ordered Hf0.5Ti0.5WO4 (Cmmm, no. 65); PBEsol+DMFT; coefficient of the T-linear term in the electronic heat capacity 4.266 mJ/(mol K²)
NbCoNiAl (F-43m, no. 216), (110)-oriented surface, 6.3 Å thin film; PBEsol+DMFT; coefficient of the T-linear term in the electronic heat capacity 8.348 mJ/(mol K²)
Sc2Ti2BiSb (I4mm, no. 107); PBEsol+DMFT; coefficient of the T-linear term in the electronic heat capacity 19.590 mJ/(mol K²)
Sr2CuPd3P4 (P-4m2, no. 115), -3% (001) biaxial strain; PBEsol+DMFT; coefficient of the T-linear term in the electronic heat capacity 7.40 mJ/(mol K²)
Co2PtNi2Al5 (P4mm), P4mm order with 27% unlike pairs; PBEsol+DMFT; coefficient of the T-linear term in the electronic heat capacity 13.88 mJ/(mol K²)
TaCo3 (P6_3/mmc, no. 194); PBEsol+DMFT; coefficient of the T-linear term in the electronic heat capacity 10.560 mJ/(mol K²)
La4Pd3O8 (I4/mmm, no. 139); PBEsol+DMFT; coefficient of the T-linear term in the electronic heat capacity 11.56 mJ/(mol K²)
MgCuSe2 (Cm, no. 8); PBEsol+DMFT; coefficient of the T-linear term in the electronic heat capacity 5.504 mJ/(mol K²)
NbCo5PtAl (Amm2, no. 38); PBEsol+DMFT; coefficient of the T-linear term in the electronic heat capacity 48.456 mJ/(mol K²)
TiZn3 (P63/mmc), (0001) surface, 4.3 Å film; PBEsol+DMFT; coefficient of the T-linear term in the electronic heat capacity 5.264 mJ/(mol K²)
RuPt (P4/mmm, no. 123); PBEsol+DMFT; coefficient of the T-linear term in the electronic heat capacity 7.470 mJ/(mol K²)
TiCu2Al4 (R-3m, no. 166); PBEsol+DMFT; coefficient of the T-linear term in the electronic heat capacity 5.922 mJ/(mol K²)